DFT results

Formula & Symmetry & System & Functional & Remark & Result \\
\hline
ordered Cs0.5Rb0.5BH4 & P-3m1, No. 164 & - & r2SCAN meta-GGA & - & VB1–VB2 splitting 0.00 eV \\
vanadium manganese silicide V2MnSi6 & C222, No. 21 & - & BEEF-vdW & - & density of states N(E) averaged over approximately EF ± 0.4 eV 0.411 states/eV per atom; degree of spin polarisation around EF -18.31 %; highest spin moment of any atom 0.584 Bohr magnetons \\
Hf-W-Al compound Hf2WAl3 & R-3m, No. 166 & - & GGA-PBEsol & - & elastic stiffness c33 286.4 GPa; elastic stiffness c44 110.3 GPa; orientationally averaged unscreened plasma frequency 3.775 eV; ħω_p,ab 3.156 eV; free-carrier plasma energy in the c direction 4.778 eV; direction-averaged resistivity scaling figure of merit (ρ0λ) 14.33 10⁻¹⁶ Ω m² \\
CoIn6 & P4/mmm & +2% uniaxial strain along [100] & HISS & - & density of states N(E) averaged over approximately EF ± 0.2 eV 0.445 states/eV per atom; strain energy Es 1.997 meV/atom; σ_uniaxial (tensile > 0) 1.404 GPa \\
iridium indium silicide Ir2InSi & P2/m, No. 10 & - & r2SCAN meta-GGA & - & reflectivity (450 nm) 46 %; reflectivity (550 nm) 45 %; reflectivity (633 nm) 43 %; reflectivity (650 nm) 43 % \\
yttrium bismuth oxide Y3BiO7 & P-1, No. 2 & (102)-oriented surface, top layer 3 O, then 3 O and O & r2SCAN meta-GGA & - & energy of occupied surface states above the valence band maximum 0.45 eV; depth of empty surface states below the conduction band minimum 0.19 eV; azimuthally averaged tensile surface stress 2.3 N/m \\
Pd-Cu-Al compound Pd3CuAl2 & P4/mmm, No. 123 & - & r2SCAN meta-GGA & - & real relative permittivity (n² − k²) at 633 nm -10; ε2 at 633 nm 10 \\
stillwellite-type BaBPO5 & - & - & r2SCAN meta-GGA & - & shear modulus G 46.7 GPa; Young's modulus of elasticity 119 GPa; Poisson's ratio ν 0.28; mass density 4.18 g/cm^3; bulk modulus 87.9 GPa; A^U 0.64 \\
NiNb2O6 & P21/c & (110) surface & r2SCAN+U & - & E_surf 0.9 J/m² \\
TiO2-II & Pbcn & interstitial O, in the growth that favours it most & r2SCAN with HSE06 band edges & - & formation energy at the VBM for charge state +2 1.15 eV; formation energy at the VBM for charge state +1 2.36 eV; formation energy at the VBM for charge state 0 3.57 eV; formation energy at the VBM for charge state -1 6.58 eV; formation energy at the VBM for charge state -2 8.26 eV \\
Zn4P6N12Se & I-43m, No. 217 & holes & r2SCAN + spin-orbit coupling & - & maximum S²σ/τ at 300 K 21 ×10¹⁰ W/(m K² s); maximum S²σ/τ at 600 K 28 ×10¹⁰ W/(m K² s); maximum S²σ/τ at 900 K 29 ×10¹⁰ W/(m K² s) \\
CmTa2O7 & C2/m & - & r2SCAN meta-GGA & - & (ρλ)_max (worst transport axis) 294 ×10⁻¹⁶ Ω m²; charge-current spin polarization Pj 100 % \\
junction between In0.3125Ga0.6875As0.1875Sb0.8125 and AlAs0.125Sb0.875 on GaSb(001) & - & - & HSE06 + spin-orbit coupling & - & CBM of AlAs0.125Sb0.875 relative to In0.3125Ga0.6875As0.1875Sb0.8125 0.751 eV; VBM of In0.3125Ga0.6875As0.1875Sb0.8125 relative to AlAs0.125Sb0.875 0.465 eV; theoretical energy gap of In0.3125Ga0.6875As0.1875Sb0.8125 0.292 eV; theoretical energy gap of AlAs0.125Sb0.875 1.51 eV \\
ordered MgBr0.5Cl1.5 & R-3m, No. 166 & Br-site O, Δμ at the growth limit of lowest defect ΔHf & r2SCAN+rVV10 with HSE06 band edges & - & energy of defect formation with the Fermi level at the gap centre 1.50 eV \\
NaInTe2 & I4/mcm & - & revTPSS & - & E_form -0.6 eV per atom \\
IO2F & P212121, No. 19 & - & r2SCAN and r2SCAN+rVV10 & signs depend on the cell's orientation & r63^el 1.67 pm/V; r52^el 1.83 pm/V; r41^el 1.50 pm/V \\
Be2Ge2AsP3 & C2 & Ge vacancy & r2SCAN with HSE06 band edges & further charges may be stable & PL FWHM (300 K, electron capture, initial charge +1) 0.36 eV \\
BaP4Te2 & Pnma, No. 62 & P-site As, 4c site (0.38, 0.25, 0.12), most favorable growth conditions for this defect & r2SCAN+rVV10 with HSE06 band edges & further charges may be stable & formation energy at the VBM for charge state +2 0.01 eV; formation energy at the VBM for charge state +1 0.06 eV; formation energy at the VBM for charge state 0 0.08 eV \\
CrRh4 & I4/m & - & r2SCAN meta-GGA & - & magnetization M 0.4 μ_B/atom \\
silver bismuth oxide Ag4Bi2O5 & Pnna, No. 52 & - & r2SCAN meta-GGA & - & incompressibility 42 GPa \\
La-Pd-Cu compound La5Pd5Cu2 & C2/m, No. 12 & - & r2SCAN meta-GGA & - & DOS(EF) 0.61 per eV per atom \\
ScVGe & I4/mmm & - & r2SCAN meta-GGA & - & largest atomic magnetic moment 1.81 Bohr magnetons; magnetic polarization J 0.00 T; abs((N_↑ − N_↓)/(N_↑ + N_↓)) at EF 0.00 %; energy of the lowest non-ferromagnetic order relative to the ferromagnetic state -160 meV per magnetic atom \\
La-Au-Al compound LaAuAl2 & Cmcm, No. 63 & - & r2SCAN meta-GGA & - & Al NQCC (absolute value) 3.44 MHz; highest zero-field quadrupole resonance frequency of the Al nuclei 0.935 MHz \\
iron silicide FeSi2 & Fm-3m, No. 225 & +0.5% biaxial strain parallel to (111) & DFT-LDA & - & density of states N(E) averaged over approximately EF ± 0.2 eV 0.841 states/eV per atom; mean carrier speed at the Fermi energy 4.175 10⁵ m/s; strain energy Es 0.433 meV/atom; average of the two in-plane principal stresses (tension taken as positive) 1.099 GPa \\